Rh3SnSr3 (Cmcm) | r²SCAN | mean Bader basin volume (Sr): 20.2 Å³ | mean Bader basin volume (Rh): 28.6 Å³ | mean Bader basin volume (Sn): 28.6 Å³
CuAlSe2 (110) (I-42d)/CuInS2 (110) (I-42d) heterostructure, fit 2 | HSE06 (remark: this method missed its lab check) | conduction offset (film less substrate): 1.17 eV